Simulation summary

- ZrVP [Pnma]: DFT-r2SCAN highest phonon energy ħω_max 50 meV
- Sc₂Zr₂N₃ [C2/m]: DFT-r2SCAN highest phonon energy ħω_max 69 meV
- TiCr₂ [Fd3̄m]: DFT-r2SCAN highest phonon energy ħω_max 51 meV
- Sc₄RhIr₂ [R3̄m]: DFT-r2SCAN highest phonon energy ħω_max 38 meV
- NdNiGa [Pnma]: DFT-r2SCAN highest phonon energy ħω_max 26 meV
- La₂Mg₄NiCu [Amm2]: DFT-r2SCAN highest phonon energy ħω_max 32 meV
- Ti₂Nb₂C₃ [C2/m]: DFT-r2SCAN highest phonon energy ħω_max 86 meV
- La₃As₂Te [P3̄m1]: DFT-r2SCAN highest phonon energy ħω_max 21 meV
- LaSn [Cmcm]: PBEsol + spin-orbit coupling highest phonon energy ħω_max 18 meV